## CdI2-type CoO$_2$
r2SCAN results
density: 4.92 g/cm^3
cohesive energy per atom: 4.47 eV per atom

## Nb$_2$Hf$_2$SeS$_3$Te$_4$ (No. 1)
r2SCAN+D3(BJ) results
density: 6.733 g/cm^3
nearest-neighbor distance averaged over all atoms: 2.607 Å
lattice parameter a: 7.312 Å
lattice parameter b: 7.319 Å
c-axis lattice parameter: 7.329 Å
mean separation ⟨d⟩ between selenium and its 3 closest neighbors: 2.618 Å

## AuSiNS (No. 7)
r2SCAN+rVV10 results
density: 7.16 g/cm^3
ΔE vs. competing phases: 145 meV atom⁻¹
cohesive energy per atom: 4.73 eV per atom
density of states at the Fermi energy: 0.22 per eV per atom

## ZnCu$_{23}$As$_7$PoS$_{32}$ (No. 8)
HSE06 results
density: 4.53 g/cm^3
ΔE vs. competing phases: 20 meV atom⁻¹

## VTiO$_4$ (No. 29)
r2SCAN results
density: 4.44 g/cm^3
ΔE vs. competing phases: 50 meV atom⁻¹
cohesive energy per atom: 6.39 eV per atom

## Ni$_2$LiO$_4$ (No. 74)
r2SCAN+U results
density: 4.84 g/cm^3
ΔE vs. competing phases: -14 meV atom⁻¹

## wolframite-type MoNiO$_4$
r2SCAN+U results
density: 5.69 g/cm^3
ΔE vs. competing phases: -65 meV atom⁻¹

## V$_2$Co$_2$O$_7$ (No. 12)
r2SCAN+U results
density: 4.17 g/cm^3

## Ga$_2$Ti$_3$Hf (No. 164)
PBEsol results
density: 7.812 g/cm^3
nearest-neighbor distance averaged over all atoms: 2.664 Å
lattice parameter a: 4.527 Å
c-axis lattice parameter: 5.527 Å
mean distance between the gallium site and the 11 closest atoms: 2.828 Å

## amorphous Zr86Ba14 oxide
r2SCAN+rVV10 results
remark: a learned potential made the glass
density: 5.38 g/cm^3

## kagome Bi$_5$Ti$_3$Cs
r2SCAN results
density: 7.72 g/cm^3
ΔE vs. competing phases: -57 meV atom⁻¹
cohesive energy per atom: 3.29 eV per atom
density of states at the Fermi energy: 0.53 per eV per atom

## PbSn$_2$Pd$_6$Ca$_3$ (No. 12)
PBEsol results
density: 8.113 g/cm^3
nearest-neighbor distance averaged over all atoms: 2.752 Å
lattice parameter a: 7.976 Å
lattice parameter b: 13.81 Å
c-axis lattice parameter: 5.202 Å
conventional unit cell angle β: 120.7 deg

## Sc$_2$Ge (No. 62)
r2SCAN results
density: 4.47 g/cm^3
ΔE vs. competing phases: 81 meV atom⁻¹
cohesive energy per atom: 4.71 eV per atom
density of states at the Fermi energy: 0.44 per eV per atom

## Nb$_2$Ti$_3$C$_3$N$_2$ (No. 166)
r2SCAN results
density: 6.31 g/cm^3
cohesive energy per atom: 7.16 eV per atom
density of states at the Fermi energy: 0.354 per eV per atom

## amorphous Ni$_{52}$Ir$_{39}$Ta$_9$ alloy
r2SCAN results
remark: a learned potential made the glass; some cells are partly ordered
density: 15.7 g/cm^3

## Mn$_4$N (No. 221), -1.5% biaxial strain in the (110) plane
PBEsol results
remark: doubtful
density: 7.886 g/cm^3
nearest-neighbor distance averaged over all atoms: 1.977 Å
min. Mn–1NN distance: 1.817 Å
maximum distance from Mn to its first-shell neighbors: 2.636 Å
strain perpendicular to the (110) plane: 1.052 %
measured: unstrained Mn4N (Pm-3m): density 6.76 g/cm³ (X-ray)

## PdVSe4 (R-3m)
r2SCAN results
density: 5.74 g/cm^3
ΔE vs. competing phases: 48 meV atom⁻¹
cohesive energy per atom: 3.69 eV per atom
density of states at the Fermi energy: 0.25 per eV per atom

## NaBiSe2 (P41212)
r2SCAN+rVV10 results
density: 6.13 g/cm^3
ΔE vs. competing phases: 28 meV atom⁻¹
cohesive energy per atom: 3.10 eV per atom
measured: NaBiSe2 (NaCl type, disordered cations, Fm-3m): density 6.4 g/cm³ (powder, pycnometer)

## Th$_2$InFeAsO$_5$ (No. 11)
r2SCAN results
density: 7.94 g/cm^3
ΔE vs. competing phases: 92 meV atom⁻¹
cohesive energy per atom: 6.39 eV per atom
density of states at the Fermi energy: 0.06 per eV per atom

## Hf4Os3Ir (Im-3m)
r2SCAN results
density: 17.94 g/cm^3
ΔE vs. competing phases: 41 meV atom⁻¹
cohesive energy per atom: 7.94 eV per atom
density of states at the Fermi energy: 0.47 per eV per atom

## InTi$_6$Sb (No. 200)
r2SCAN results
density: 5.96 g/cm^3

## Pt$_5$Ca$_6$ (No. 71)
r2SCAN results
density: 8.06 g/cm^3
ΔE vs. competing phases: 38 meV atom⁻¹
cohesive energy per atom: 4.62 eV per atom
density of states at the Fermi energy: 0.28 per eV per atom

## AuAg$_2$Li$_3$At$_6$ (No. 157)
HSE06 results
density: 6.248 g/cm^3
nearest-neighbor distance averaged over all atoms: 2.889 Å
lattice parameter a: 8.237 Å
c-axis lattice parameter: 7.660 Å
mean separation ⟨d⟩ between silver and its 4 closest neighbors: 2.942 Å
mean separation ⟨d⟩ between gold and its 4 closest neighbors: 2.894 Å

## amorphous Ga$_2$O$_3$-doped ZnO (11.1 mol% Ga$_2$O$_3$)
r2SCAN+rVV10 results
remark: a learned potential made the glass
density: 5.37 g/cm^3